First-principles data

Compound  Space group  Functional  Conventional cell volume [Å³]  Number of atoms in the cell
strontium palladium oxide (Sr2PdO3)  Immm  LDA  172.2  12